Calculated properties

At the SOGGA11-X level, Al2Se5 in I4/m (uniaxially strained by -1% along [100]) shows a theoretical lowest direct band-gap energy E_dir of 4.098 eV.
According to r²SCAN+rVV10, C4H10N3O5P in P-1 has a ΔE_f of -0.77 eV atom⁻¹.
According to r²SCAN, La4Rh3 in I-43d (remark: without LO-TO splitting) has a highest Γ-point phonon frequency of 138 cm-1.
According to r²SCAN+rVV10, a BaAgP(0001)/CaMg2As2(0001) stack has a work of separation (WoS) of 0.75 J/m², a minimum atom–atom distance between film and substrate of 2.64 angstrom and an interface dipole barrier of -0.41 eV.
According to r²SCAN, In3PdCa4 in P4/mmm has a Pd 4d electron count per atom (filled states) of 9.7, a palladium 4d band centre (filled states only, Fermi level at zero) of -2.67 eV, an In 5s electron count per atom (filled states) of 1.6, an indium 5s band centre (filled states only, Fermi level at zero) of -5.28 eV, an In 5p electron count per atom (filled states) of 2.7 and an indium 5p band centre (filled states only, Fermi level at zero) of -1.59 eV.
At the GGA-PBEsol level, NbTaNa2O6 in R3 shows a theoretical lowest direct band-gap energy E_dir of 2.693 eV.
According to r²SCAN shifted to the HSE06 gap, KLiY2O4 in Cmcm has a n(0) of 1.82, an ion-clamped dielectric constant of 3.30, a n(589 nm) of 1.84, a birefringence Δn at long wavelengths of 0.029, a birefringence at 589 nm of 0.031 and an Abbe value of 44.
According to HSE, hafnium-site titanium (TiHf) in HfSiO4 in I41/amd has a defect magnetic moment μ in the q = +1 state of 1 μB, a defect magnetic moment μ in the q = 0 state of 0 μB, a defect magnetic moment μ in the q = -1 state of 1 μB and a defect magnetic moment μ in the q = -2 state of 2 μB.